Simulation summary

compound; symmetry; functional; cell volume V [Å³]; number of formula units Z
NaLi6Sn2; Pnnm, orthorhombic; r2SCAN+rVV10; 335.2; 2